{"compound": "Ca2CoGa4Ge2", "space_group": "I4/mmm", "method": "r2SCAN+DMFT at 600 K with a fixed double counting", "share of the density of states projected onto magnetic ions at the poorer gap edge in dynamical mean-field theory (0 if there is no gap or a wide band sets it) [%]": 0.00, "electronic heat capacity coefficient by DMFT [mJ/(mol K²)]": 6.21}
{"compound": "Ti3PbC", "space_group": "Cmcm", "method": "PBEsol+DMFT at 600 K with a fixed double counting", "share of the density of states projected onto magnetic ions at the poorer gap edge in dynamical mean-field theory (0 if there is no gap or a wide band sets it) [%]": 0.00, "electronic heat capacity coefficient by DMFT [mJ/(mol K²)]": 8.65}
{"compound": "Hf2Ti2C3", "space_group": "C2/m", "method": "PBEsol+DMFT at 600 K with a fixed double counting", "share of the density of states projected onto magnetic ions at the poorer gap edge in dynamical mean-field theory (0 if there is no gap or a wide band sets it) [%]": 0.00, "electronic heat capacity coefficient by DMFT [mJ/(mol K²)]": 6.72}
{"compound": "TlNi2Te3", "space_group": "P-3m1", "method": "PBEsol+DMFT at 600 K with a fixed double counting", "share of the density of states projected onto magnetic ions at the poorer gap edge in dynamical mean-field theory (0 if there is no gap or a wide band sets it) [%]": 0.00, "electronic heat capacity coefficient by DMFT [mJ/(mol K²)]": 4.8}
{"compound": "V9Ni2Si", "space_group": "P-3c1", "system": "double counting: fixed, bands: r2scan, kelvin: 600", "method": "r2SCAN+DMFT at 600 K with a fixed double counting", "share of the density of states projected onto magnetic ions at the poorer gap edge in dynamical mean-field theory (0 if there is no gap or a wide band sets it) [%]": 0.00, "electronic heat capacity coefficient by DMFT [mJ/(mol K²)]": 36}
{"compound": "V5C2", "space_group": "C2/c", "method": "r2SCAN+DMFT at 600 K with a fixed double counting", "share of the density of states projected onto magnetic ions at the poorer gap edge in dynamical mean-field theory (0 if there is no gap or a wide band sets it) [%]": 0.00, "electronic heat capacity coefficient by DMFT [mJ/(mol K²)]": 7.42}
{"compound": "CoRh2", "space_group": "Immm", "system": "double counting: fixed, bands: pbesol, kelvin: 600", "method": "PBEsol+DMFT at 600 K with a fixed double counting", "share of the density of states projected onto magnetic ions at the poorer gap edge in dynamical mean-field theory (0 if there is no gap or a wide band sets it) [%]": 0.00, "electronic heat capacity coefficient by DMFT [mJ/(mol K²)]": 23.1}
{"compound": "VCoSi", "space_group": "Pnma", "method": "PBEsol+DMFT at 600 K with a fixed double counting", "share of the density of states projected onto magnetic ions at the poorer gap edge in dynamical mean-field theory (0 if there is no gap or a wide band sets it) [%]": 0.00, "electronic heat capacity coefficient by DMFT [mJ/(mol K²)]": 3.84}